rhombohedral gallium sulfide GaS (space group R-3m), n-type carriers | PBEsol on HSE06 bands (remark: Along at least one direction, the mobility isn't converged) | drift mobility μ_d at T = 300 K: 110 cm2/V·s | weighted carrier mobility at 300 K: 180 cm2/V·s | D(300 K): 2.8 cm²/s | carrier momentum relaxation time τ_m at T = 300 K: 31 fs | conductivity effective mass m*_c at T = 300 K: 0.52 m_e | multivalley density of states effective mass (300 K): 1.4 m_e
chalcopyrite MgGeAs2, p-type carriers | PBEsol on HSE06 bands+SOC | drift mobility μ_d at T = 300 K: 560 cm2/V·s | weighted carrier mobility at 300 K: 110 cm2/V·s | D(300 K): 14 cm²/s | carrier momentum relaxation time τ_m at T = 300 K: 110 fs | percentage of resistivity due to acoustic-phonon scattering, rounded to the nearest 5 percent: 5 | conductivity effective mass m*_c at T = 300 K: 0.36 m_e